| compound | symmetry | case | functional | result |
|---|---|---|---|---|
| Ag2In2S5Zn | #8 | indium on the zinc site (In_{Zn}), under the most favorable growth conditions for the defect | r²SCAN with HSE06 band edges | formation energy with the Fermi level at midgap 0.01 eV |
| cubic Laves phase Fe2Lu(100) | - | top layer a half-occupied layer of Fe, then Lu | DFT (r2SCAN) | directionally averaged tensile surface stress 1.4 N/m |
| BaIn2Ga4 | Immm | - | DFT (r2SCAN) | abs(CQ) for In 297 MHz; highest nuclear quadrupole resonance frequency of indium 49.2 MHz |
| C9H18S2Te | P21 | - | r²SCAN+rVV10 shifted to the HSE06 gap | refractive index at 589 nm for light polarized along b 1.81; index of refraction at 19° to the a-axis for a wavelength of 589 nm 1.85; n at 589 nm along the indicatrix axis 14° from the crystallographic c axis 1.88 |
| Ga6NiRh5 | #12 | - | DFT (r2SCAN) | bare plasma frequency ωpl 4.67 eV; r.m.s. Fermi speed 6.20 ×10⁵ m/s; ρλ 15.7 ×10⁻¹⁶ Ω m²; minimum plasma energy ħω_p 4.10 eV; max. plasma freq. 5.41 eV; ρλ product along the best axis 11.6 ×10⁻¹⁶ Ω m² |
| K4GeSe4 | P-43n | N on Se's site, site 8e at 0.4 0.4 0.4 | r²SCAN+rVV10 with HSE06 band edges | (1+/0) donor level above the valence band 0.78 eV; (1+/0) donor level below the conduction band 2.46 eV; (0/1-) acceptor level above the valence band 1.89 eV; (0/1-) acceptor level below the conduction band 1.34 eV |
| Mg3Mn4S8 | #12 | - | DFT (r2SCAN) | modulus of elasticity in shear 43.9 GPa; Young's modulus E 109 GPa; Poisson's ratio σ 0.24; mass per unit volume 3.37 g/cm3; B 71.1 GPa; universal anisotropy factor AU 0.00 |
| ZrPd8Ga2 | C2/m | - | DFT (r2SCAN) | Zr-4d N(EF) per eV per Zr atom 0.86; Pd-4d N(EF) per eV per Pd atom 0.25; Ga-4s N(EF) per eV per Ga atom 0.12; Ga-4p N(EF) per eV per Ga atom 0.41 |
| Fm-3m NaF(100) on P212121 BeO2H2(001) | - | - | r²SCAN+rVV10 with HSE06 band edges | valence band offset ΔEv (positive if lower in BeO2H2) -0.836 eV; conduction band offset ΔEc (positive if lower in BeO2H2) 0.397 eV |
| Pa3PuRb4Se8 | #166 | - | r²SCAN+rVV10 | avg. Bader charge (Rb) 0.77 e; avg. Bader charge (Pa) 1.92 e; avg. Bader charge (Pu) 1.57 e; avg. Bader charge (Se) -1.30 e |
| Cl6Fr2Np | #225 | - | r²SCAN+U | size of the spin moment per neptunium atom with spin-orbit interaction included 2.73 Bohr magnetons; total spin magnetic moment with spin-orbit coupling 2.87 μB per formula unit |
| In11Ni6Pr5 | #65 | - | DFT (r2SCAN) | avg. Bader charge (Pr) 1.40 e; avg. Bader charge (Ni) -0.70 e; avg. Bader charge (In) -0.26 e |